DFT results

Si on Hf's site next to interstitial O in HfO2 (space group Pca21) was studied in DFT (r2SCAN), where its transition level above valence band (+2/+1) equals 0.11 eV, its transition level above valence band (+1/0) equals 0.52 eV and its transition level above valence band (0/-2) equals 1.43 eV.
F on O's site in Cd2OSe (space group I-42d) was studied in r2SCAN with HSE06 band edges (remark: Its formation energy is below zero at every Fermi level, so either the crystal takes up this defect in bulk, or a competing phase that would limit it isn't listed), where its transition level above valence band (+1/0) equals 0.83 eV and its transition level below conduction band (+1/0) equals 0.01 eV.
Within hybrid DFT (HSE06), Al on Ti's site in TiGe2O6 (space group C2/c) (remark: further charges may be stable) is found to have a transition level above valence band (+1/-1) of 1.29 eV and a transition level below conduction band (+1/-1) of 3.84 eV.
Within r2SCAN with HSE06 band edges, the zinc self-interstitial (Zn_i) in Mg3ZnO4 (space group Cm) (remark: further charges may be stable) is found to have a transition level above valence band (+2/+1) of 3.87 eV, a transition level below conduction band (+2/+1) of 0.45 eV, a transition level above valence band (+1/0) of 4.32 eV and a transition level below conduction band (+1/0) of 0.00 eV.
Sb vacancy in Zr2Pt2GaSb (space group I-42d) was studied in r2SCAN with HSE06 band edges (remark: further charges may be stable), where its transition level above valence band (0/-1) equals 0.81 eV, its transition level below conduction band (0/-1) equals 0.59 eV, its transition level above valence band (-1/-2) equals 1.01 eV, its transition level below conduction band (-1/-2) equals 0.39 eV, its transition level above valence band (-2/-3) equals 1.26 eV and its transition level below conduction band (-2/-3) equals 0.14 eV.
Within r2SCAN with HSE06 band edges, the hydrogen interstitial (H_i) in Mg3Nb2O8 (space group Cmce) is found to have a transition level above valence band (+1/0) of 4.49 eV, a transition level below conduction band (+1/0) of 1.62 eV, a transition level above valence band (0/-1) of 4.55 eV and a transition level below conduction band (0/-1) of 1.56 eV.
Within r2SCAN with HSE06 band edges, a vacancy on the magnesium sublattice (V_Mg) in BaMgO2 (space group P4/nmm) is found to have a transition level above valence band (-1/-2) of 1.59 eV and a transition level below conduction band (-1/-2) of 2.60 eV.
Within DD-RSH-CAM, the hydrogen interstitial (H_i) in CaSnO3 (space group Pnma) is found to have a transition level above valence band (+1/0) of 5.47 eV and a transition level below conduction band (+1/0) of 0.02 eV.